DFT results

[hybrid DFT (HSE06)] Mg2Hg2SeS3 in Pm: mean distance from Se to its 4 nearest neighbours = 2.586 Å, mean distance from S to its 4 nearest neighbours = 2.522 Å